Computed values

- orthorhombic Sr6PbFe4O10Br4Cl2 (space group Pmm2), (001) surface: r2SCAN+U surface energy 0.08 J/m²
- hexagonal GaTi3N2 (space group P6_3/mmc), (10-10) surface: r2SCAN meta-GGA surface energy 1.69 J/m²
- trigonal Lu8Y7MoO24 (space group P-3m1), (10-10) surface: r2SCAN meta-GGA surface energy 1.18 J/m²
- orthorhombic Ba2TiO3(O2) (space group P2_12_12_1), (010) surface: r2SCAN meta-GGA surface energy 0.66 J/m²
- clinopyroxene CaZnGe2O6 (space group C2/c), (110) surface, ending in O over ZnO: r2SCAN meta-GGA surface energy 0.79 J/m²
- LiBi (space group P4/mmm), (110) surface, 16.5 Å film: vdW-DF-C09 (remark: doubtful) surface energy 0.57 J/m²
- VO2F (space group P212121), (010) surface: r2SCAN+rVV10 (remark: perhaps lowered by a distortion) surface energy 0.69 J/m²
- orthorhombic TaNiAl (space group Amm2), (211) surface: r2SCAN meta-GGA surface energy 2.57 J/m²
- TaMo7 (space group Immm), (114) surface: r2SCAN meta-GGA surface energy 3.05 J/m²
- monoclinic ZrTiNbN3 (space group C2/c), (010) surface, thickness t = 4.7 Å: GGA-PBEsol surface energy 2.65 J/m²
- cubic hafnium(IV) sulfide (space group Fd-3m), (001) surface, thickness t = 5.1 Å: HSE06 hybrid DFT surface energy 0.54 J/m²
- MoZnAl2 (space group I4/mmm), (213) surface: r2SCAN meta-GGA surface energy 2.13 J/m²
- orthorhombic Y2Ni2Al (space group Immm), (112) surface, without spin polarization: r2SCAN meta-GGA surface energy 1.33 J/m²
- tetragonal Ta4CoP (space group P4/mcc), (110) surface, terminated by half a plane of CoP, with Ta beneath: r2SCAN meta-GGA surface energy 3.07 J/m²
- monoclinic LiAlSiTe4 (space group Pm), (001) surface: r2SCAN meta-GGA surface energy 0.19 J/m²
- orthorhombic V3C (space group Cmcm), (110) surface, thickness t = 8.4 Å: r2SCAN meta-GGA surface energy 3.48 J/m²
- MgCu2-type BaRh2, (311) surface: r2SCAN meta-GGA surface energy 0.94 J/m²
- MnVO3-II, (100) surface, terminated by 2 O, with MnO beneath: r2SCAN meta-GGA surface energy 1.11 J/m²
- rhombohedral lanthanum iron oxide, (11-20) surface, terminated by 2 O, with O beneath: r2SCAN+U surface energy 1.16 J/m²
- hexagonal BaTm2O4 (space group P-6), (11-20) surface: r2SCAN meta-GGA (remark: may be polar) surface energy 1.67 J/m²
- MnFeNi2B3 (space group Pnma), (111) surface: r2SCAN meta-GGA surface energy 2.66 J/m²
- monoclinic Fe7Al (space group C2/m), (011) surface: r2SCAN meta-GGA surface energy 2.42 J/m²
- tetragonal lead diselenide (space group I4/mcm), (213) surface: r2SCAN+rVV10 surface energy 0.47 J/m²
- monoclinic AgCuZr2N2S2 (space group Pm), (001) surface: r2SCAN meta-GGA surface energy 0.41 J/m²
- triclinic LiMgZn12AlGeF32 (space group P1), (110) surface: r2SCAN+rVV10 surface energy 0.74 J/m²
- NiSn (space group P63/mmc), (11-20) surface, 13.7 Å film: r2SCAN meta-GGA surface energy 1.36 J/m²
- trigonal Fe5Ge (space group P-3m1), (01-11) surface: r2SCAN+rVV10 surface energy 2.49 J/m²
- tetragonal MgTiZn2 (space group P4/mmm), (001) surface, terminated by half a plane of MgTi, with 2 Zn beneath: r2SCAN meta-GGA surface energy 1.56 J/m²
- trigonal Ba2MgF6 (space group P-3m1), (10-10) surface, thickness t = 9.9 Å: SevenNet-0 (machine-learned potential) surface energy 0.59 J/m²
- Sr6GeN2 (space group C2/m), (010) surface, 5.3 Å film: optB88-vdW (remark: doubtful: it includes the strain energy of another functional's geometry) surface energy 0.44 J/m²
- cubic LiZnIn3Bi4 (space group P-43m), (210) surface: r2SCAN+rVV10 surface energy 0.51 J/m²
- tetragonal MnPdPt2 (space group P4/mmm), (212) surface: r2SCAN meta-GGA surface energy 1.87 J/m²